Simulation summary

r2SCAN+rVV10 with HSE06 band edges predicts that a film of tetragonal InGaP$_{2}$(112) [zincblende (110)] on cubic HoAuSn(110) (remark: 4f levels left out) has a VBM of InGaP$_{2}$ relative to HoAuSn of -1.10 eV and a CBM of InGaP$_{2}$ relative to HoAuSn of 0.64 eV.
r2SCAN+rVV10 with HSE06 band edges gives a film of cubic aluminum antimonide (110) on orthorhombic Si$_{2}$CN$_{4}$(100) a VBM of AlSb relative to Si$_{2}$CN$_{4}$ of 1.75 eV and a CBM of AlSb relative to Si$_{2}$CN$_{4}$ of -2.47 eV.
r2SCAN+rVV10 with HSE06 band edges predicts that a film of cubic magnesium scandium sulfide (110) on rhombohedral lanthanum aluminate (11$\bar{2}$0) has a VBM of MgSc$_{2}$S$_{4}$ relative to LaAlO$_{3}$ of 1.70 eV and a CBM of MgSc$_{2}$S$_{4}$ relative to LaAlO$_{3}$ of -0.94 eV.
r2SCAN+rVV10 with HSE06 band edges gives a film of hexagonal aluminum nitride (10$\bar{1}$0) on orthorhombic disilicon dinitride oxide (110), fit 2 a VBM of AlN relative to Si$_{2}$N$_{2}$O of -0.348 eV and a CBM of AlN relative to Si$_{2}$N$_{2}$O of -1.35 eV.
r2SCAN+rVV10 with HSE06 band edges gives I-42m Cu2CdSiTe4(001) on P4/nmm SnO(001) a VBM of Cu$_{2}$CdSiTe$_{4}$ relative to SnO of 0.174 eV and a CBM of Cu$_{2}$CdSiTe$_{4}$ relative to SnO of 1.07 eV.
r2SCAN+rVV10 with HSE06 band edges gives P4/nmm NdOCl(001) on F-43m CdTe(100) (remark: 4f levels left out) a VBM of NdOCl relative to CdTe of -2.99 eV and a CBM of NdOCl relative to CdTe of 1.65 eV.
r2SCAN+rVV10 with HSE06 band edges gives a film of tetragonal hafnium oxide (001) on cubic calcium sulfide (100) a VBM of HfO$_{2}$ relative to CaS of -2.99 eV and a CBM of HfO$_{2}$ relative to CaS of -0.08 eV.
r2SCAN+rVV10 with HSE06 band edges predicts that Imma SiB3(110) on P-4m2 InGaP2(100) [zincblende (110)] has a VBM of SiB$_{3}$ relative to InGaP$_{2}$ of -0.37 eV and a CBM of SiB$_{3}$ relative to InGaP$_{2}$ of 0.04 eV.
r2SCAN+rVV10 with HSE06 band edges predicts that a film of cubic boron nitride (110) on tetragonal silver indium telluride (110) has a VBM of BN relative to AgInTe$_{2}$ of -2.40 eV and a CBM of BN relative to AgInTe$_{2}$ of 2.60 eV.
r2SCAN+rVV10 with HSE06 band edges gives a film of rhombohedral Ba$_{2}$PCl(10$\bar{1}$4) on tetragonal palladium sulfide (001) a VBM of Ba$_{2}$PCl relative to PdS of 0.54 eV and a CBM of Ba$_{2}$PCl relative to PdS of 1.47 eV.
r2SCAN+rVV10 with HSE06 band edges gives Ia-3 La2O3(110) on Pnma YScO3(001) a VBM of La$_{2}$O$_{3}$ relative to YScO$_{3}$ of 0.00 eV and a CBM of La$_{2}$O$_{3}$ relative to YScO$_{3}$ of -1.40 eV.
r2SCAN+rVV10 with HSE06 band edges gives R-3m KLaTe2(01-12) on P63/mmc MoTe2(0001), fit 2 a VBM of KLaTe$_{2}$ relative to MoTe$_{2}$ of -0.848 eV and a CBM of KLaTe$_{2}$ relative to MoTe$_{2}$ of -0.0976 eV.
r2SCAN+rVV10 with HSE06 band edges predicts that a film of cubic potassium chloride (100) on cubic Na$_{3}$OCl(100) has a VBM of KCl relative to Na$_{3}$OCl of -2.49 eV and a CBM of KCl relative to Na$_{3}$OCl of 0.446 eV.
r2SCAN+rVV10 with HSE06 band edges gives a film of cubic ruthenium monosilicide (100) on tetragonal tin dioxide (100), fit 2 a VBM of RuSi relative to SnO$_{2}$ of 3.17 eV and a CBM of RuSi relative to SnO$_{2}$ of 1.02 eV.
r2SCAN+rVV10 with HSE06 band edges gives a film of rhombohedral bismuth selenide (0001) on cubic cadmium selenide (111)A a VBM of Bi$_{2}$Se$_{3}$ relative to CdSe of 0.80 eV.
r2SCAN+rVV10 with HSE06 band edges predicts that I4/mmm Ba2SnO4(001) on P41212 SiO2(100) has a VBM of Ba$_{2}$SnO$_{4}$ relative to SiO$_{2}$ of 1.48 eV and a CBM of Ba$_{2}$SnO$_{4}$ relative to SiO$_{2}$ of -1.66 eV.
r2SCAN+rVV10 with HSE06 band edges gives Fd-3m Si(111) on I23 Bi12GeO20(110) a VBM of Si relative to Bi$_{12}$GeO$_{20}$ of 1.71 eV.
r2SCAN+rVV10 with HSE06 band edges predicts that a film of rhombohedral barium titanate (11$\bar{2}$0) on cubic silicon(100), fit 4 has a VBM of BaTiO$_{3}$ relative to Si of -3.54 eV and a CBM of BaTiO$_{3}$ relative to Si of -0.987 eV.
r2SCAN+rVV10 with HSE06 band edges gives a film of tetragonal bismuth oxyfluoride (001) on tetragonal InGaAs$_{2}$(001) [zincblende (100)] a VBM of BiOF relative to InGaAs$_{2}$ of -3.44 eV and a CBM of BiOF relative to InGaAs$_{2}$ of 0.203 eV.
r2SCAN+rVV10 with HSE06 band edges gives a film of cubic hafnium oxide (110) on trigonal silica(10$\bar{1}$1), fit 3 a VBM of HfO$_{2}$ relative to SiO$_{2}$ of -0.0579 eV and a CBM of HfO$_{2}$ relative to SiO$_{2}$ of -2.49 eV.
r2SCAN+rVV10 with HSE06 band edges gives a film of cubic ErNiSb(110) on orthorhombic antimony trisulfide (100) (remark: 4f levels left out) a VBM of ErNiSb relative to Sb$_{2}$S$_{3}$ of 0.84 eV and a CBM of ErNiSb relative to Sb$_{2}$S$_{3}$ of -0.55 eV.
r2SCAN+rVV10 with HSE06 band edges predicts that a film of cubic cadmium sulfide (100) on tetragonal SmSF(001) (remark: 4f levels left out) has a VBM of CdS relative to SmSF of 0.87 eV and a CBM of CdS relative to SmSF of 0.94 eV.
r2SCAN+rVV10 with HSE06 band edges gives a film of orthorhombic GeAsSe(001) on hexagonal zinc oxide (10$\bar{1}$0) a VBM of GeAsSe relative to ZnO of 0.463 eV and a CBM of GeAsSe relative to ZnO of 0.219 eV.
r2SCAN+rVV10 with HSE06 band edges predicts that a film of tetragonal calcium peroxide (001) on orthorhombic thallium fluoride (100) has a VBM of CaO$_{2}$ relative to TlF of -0.52 eV and a CBM of CaO$_{2}$ relative to TlF of 1.09 eV.
r2SCAN+rVV10 with HSE06 band edges gives a film of rhombohedral nickel titanate (10$\bar{1}$1) on hafnium oxide (100) (Pca2$_{1}$) a VBM of NiTiO$_{3}$ relative to HfO$_{2}$ of 0.33 eV and a CBM of NiTiO$_{3}$ relative to HfO$_{2}$ of -1.54 eV.
r2SCAN+rVV10 with HSE06 band edges predicts that a film of tetragonal thorium oxysulfide (001) on cubic barium stannate (100) has a VBM of ThOS relative to BaSnO$_{3}$ of 1.22 eV and a CBM of ThOS relative to BaSnO$_{3}$ of 0.482 eV.
r2SCAN+rVV10 with HSE06 band edges gives a film of monoclinic yttrium oxyorthogermanate (20$\bar{1}$) on tetragonal hafnium silicate (100) a VBM of Y$_{2}$GeO$_{5}$ relative to HfSiO$_{4}$ of 0.685 eV and a CBM of Y$_{2}$GeO$_{5}$ relative to HfSiO$_{4}$ of -0.743 eV.
r2SCAN+rVV10 with HSE06 band edges gives a film of tetragonal magnesium germanium phosphide (110) on tetragonal copper aluminum diselenide (110), fit 3 (remark: this method missed its lab check) a VBM of MgGeP$_{2}$ relative to CuAlSe$_{2}$ of -0.09 eV and a CBM of MgGeP$_{2}$ relative to CuAlSe$_{2}$ of -0.31 eV.
r2SCAN+rVV10 with HSE06 band edges predicts that P21/c LaTaO4(100) on Fm-3m KH(110) has a VBM of LaTaO$_{4}$ relative to KH of -2.11 eV and a CBM of LaTaO$_{4}$ relative to KH of -1.61 eV.
r2SCAN+rVV10 gives a film of tetragonal AlInP$_{2}$(001) [zincblende (100)] on tetragonal zinc tin phosphide (100), fit 3 (remark: not checked against measurements) a VBM of AlInP$_{2}$ relative to ZnSnP$_{2}$ of -0.35 eV and a CBM of AlInP$_{2}$ relative to ZnSnP$_{2}$ of 0.16 eV.
r2SCAN+rVV10 with HSE06 band edges gives a film of cubic platinum diphosphide (110) on tetragonal HgCdTe$_{2}$(100) [zincblende (110)] a VBM of PtP$_{2}$ relative to HgCdTe$_{2}$ of -0.07 eV and a CBM of PtP$_{2}$ relative to HgCdTe$_{2}$ of 1.25 eV.
r2SCAN+rVV10 with HSE06 band edges predicts that a film of silica(110) (I$\bar{4}$2d) on monoclinic scandium tantalate (010) has a VBM of SiO$_{2}$ relative to ScTaO$_{4}$ of -0.72 eV and a CBM of SiO$_{2}$ relative to ScTaO$_{4}$ of 1.31 eV.